Calculated properties

Task: estimate the LAK result for RhAgCs2H6 (P-3m1, no. 164).
Answer: cell volume V (10 atoms) 186.9 Å³

Task: estimate the GFN1-xTB (tight binding) result for SnSi4C5 (R3m).
Answer: cell volume V (hexagonal axes) 349.7 Å³ and number of formula units Z 3

Q: What does r²SCAN+D3(BJ) give for Bi3SbTe6 (Pm, no. 6)?
A: The cell volume (Z = 1) is 344.8 Å³.

Task: estimate the GGA-PBE result for GaCuO2 (Cmmm, no. 65).
Answer: unit cell volume (16 atoms) 208.1 Å³

Q: What does BLYP give for D022 Pd3Ta?
A: The unit cell volume is 130.6 Å³ and the number of atoms in the cell is 8.

Q: What does HSE give for SnZrScN (P-3m1, no. 164)?
A: The volume of the conventional unit cell (8 atoms) is 135.6 Å³ and the volume per atom is 16.95 Å³.

Q: What does r²SCAN give for Mo2YN3 (P-3, no. 147)?
A: The unit cell volume (Z = 6) is 439.6 Å³.

Q: What does rev-vdW-DF2 give for NiGeS3 (P-31m, no. 162)?
A: The unit-cell volume is 185.0 Å³ and the number of atoms in the cell is 10.

Task: estimate the r²SCAN result for Bi3Ba2RbO9 (P-3m1, no. 164).
Answer: unit-cell volume 241.5 Å³ and number of atoms in the cell 15

Q: What does GGA-PBEsol give for InZnAgTe3 (P1, no. 1)?
A: The conventional cell volume is 187.3 Å³ and the number of formula units Z is 1.

Task: estimate the r²SCAN result for Sc4GeTe4 (C2/m, no. 12).
Answer: conventional cell volume (Z = 2) 486.0 Å³

Q: What does r²SCAN give for Ba2Ca2Au4As3P (Cm)?
A: The volume of the unit cell is 584.9 Å³, the number of atoms in the cell is 24 and the volume per atom is 24.37 Å³.

Task: estimate the GGA-PBEsol result for Al3Fe2 (I4/mmm, no. 139).
Answer: unit cell volume 120.9 Å³ and number of atoms in the cell 10

Q: What does r²SCAN give for AlSc2LaO6 (Pmn21, no. 31)?
A: The conventional cell volume (20 atoms) is 240.4 Å³ and the volume per atom is 12.02 Å³.

Q: What does r²SCAN+rVV10 give for Li2PbGe (Fm-3m)?
A: The cell volume (16 atoms) is 295.8 Å³.

Q: What does r²SCAN give for ZnAuY2Si2 (P-6m2, no. 187)?
A: The unit cell volume (Z = 1) is 121.9 Å³.